DFT results

crystal & symmetry & theory & calculated direct gap E$_{g}$^dir [eV] & calculated band gap with SOC [eV] \\
\hline
InAlSb$_{2}$ & No. 115 & r2SCAN+rVV10 & 1.02 & 0.78 \\